Within r2SCAN+rVV10 and r2SCAN, In2TeS2 [I41md] is found to have an elastic constant C11 of 40.9 GPa, an elastic constant C12 of 9.1 GPa, an elastic constant C13 of 11.3 GPa, an elastic constant C33 of 36.4 GPa, an elastic constant C44 of 14.3 GPa and an elastic constant C66 of 9.2 GPa.
Within r2SCAN+U, Ba2Ti13O22 (barium titanium oxide) [No. 4] is found to have an elastic constant C46 of -5.6 GPa.
Within r²SCAN, Ag7Zn2 [P-62m] is found to have an elastic constant C11 of 155 GPa, an elastic constant C12 of 83.5 GPa, an elastic constant C13 of 75.0 GPa, an elastic constant C33 of 151 GPa and an elastic constant C44 of 19.4 GPa.
Within r²SCAN, the Ba-Rh-Zn-In compound BaRhZn2In [No. 123] is found to have an elastic constant C11 of 153 GPa, an elastic constant C12 of 20.0 GPa, an elastic constant C13 of 11.7 GPa, an elastic constant C33 of 202 GPa, an elastic constant C44 of 8.6 GPa and an elastic constant C66 of 22.8 GPa.
Within r²SCAN, the Ti-Rh-Pt compound Ti2Rh3Pt3 [No. 47] is found to have an elastic constant C11 of 406 GPa, an elastic constant C12 of 186 GPa, an elastic constant C13 of 190 GPa, an elastic constant C22 of 403 GPa, an elastic constant C23 of 188 GPa and an elastic constant C33 of 406 GPa.
the Zr-Zn-In-Al compound ZrZnInAl [No. 47] was studied in r²SCAN, where its elastic constant C11 equals 191 GPa, its elastic constant C12 equals 54.1 GPa, its elastic constant C13 equals 55.8 GPa, its elastic constant C22 equals 197 GPa, its elastic constant C23 equals 63.4 GPa and its elastic constant C33 equals 196 GPa.
LaCo6Si6 (lanthanum cobalt silicide) [No. 191] was studied in r²SCAN, where its elastic constant C11 equals 308 GPa, its elastic constant C12 equals 124 GPa, its elastic constant C13 equals 77.6 GPa, its elastic constant C33 equals 503 GPa and its elastic constant C44 equals 92.6 GPa.
Within r2SCAN+U, Ba3MnTi2O8 [P-3m1] is found to have an elastic constant C11 of 132 GPa, an elastic constant C12 of 59.1 GPa, an elastic constant C13 of 47.9 GPa, an elastic constant C33 of 222 GPa, an elastic constant C44 of 35.6 GPa and an elastic constant C14 of 4.9 GPa.